Simulation summary

Q: What does r2SCAN give for BaRh2Cu3 (space group Cmcm)?
A: The nearest neighbours (Rh–Cu) is 2.53 Å and the nearest neighbours (Ba–Cu) is 3.13 Å.

Task: estimate the r²SCAN+rVV10 result for Tl5Ca3Br12 (space group P-62m).
Answer: nearest neighbours (Ca–Br) 2.86 Å and nearest neighbours (Tl–Br) 3.23 Å

Q: What does r2SCAN give for NbFe4Ni15 (space group P4/mmm)?
A: The nearest neighbours (Fe–Ni) is 2.46 Å, the nearest neighbours (Ni–Ni) is 2.48 Å and the nearest neighbours (Nb–Ni) is 2.51 Å.

Q: What does r2SCAN give for Y2ScNiCu2Al3 (space group Amm2)?
A: The nearest neighbours (Ni–Al) is 2.49 Å, the nearest neighbours (Cu–Al) is 2.66 Å, the nearest neighbours (Sc–Cu) is 2.78 Å and the nearest neighbours (Y–Cu) is 2.87 Å.

Task: estimate the r2SCAN result for La2IrSi (space group P21/m).
Answer: nearest neighbours (Ir–Si) 2.44 Å and nearest neighbours (La–Ir) 2.87 Å

Task: estimate the r2SCAN result for TlSr2IO6 (space group R3).
Answer: nearest neighbours (I–O) 1.88 Å, nearest neighbours (Sr–O) 2.45 Å and nearest neighbours (Tl–O) 2.53 Å

Task: estimate the r2SCAN result for Co3(N2H4)2(N3)6 (space group P21/c).
Answer: nearest neighbours (N–H) 1.02 Å, nearest neighbours (N–N) 1.15 Å and nearest neighbours (Co–N) 2.07 Å

Task: estimate the r²SCAN+U result for BaLaFeO4 (space group I4mm).
Answer: nearest neighbours (Fe–O) 1.98 Å, nearest neighbours (La–O) 2.38 Å and nearest neighbours (Ba–O) 2.54 Å

Q: What does r2SCAN give for RbTmO2 (space group R-3m)?
A: The nearest neighbours (Tm–O) is 2.27 Å and the nearest neighbours (Rb–O) is 2.89 Å.

Q: What does r²SCAN+rVV10 give for Ba2AlSbS5 (space group Pnma)?
A: The nearest neighbours (Al–S) is 2.19 Å, the nearest neighbours (Sb–S) is 2.44 Å and the nearest neighbours (Ba–S) is 3.24 Å.

Task: estimate the r2SCAN result for Co2Ni8Rh (space group C2/m).
Answer: nearest neighbours (Co–Co) 2.44 Å, nearest neighbours (Co–Ni) 2.44 Å, nearest neighbours (Ni–Ni) 2.44 Å and nearest neighbours (Ni–Rh) 2.51 Å

Q: What does r2SCAN give for LaH(CN2) (space group P21/m)?
A: The nearest neighbours (C–N) is 1.23 Å and the nearest neighbours (La–H) is 2.34 Å.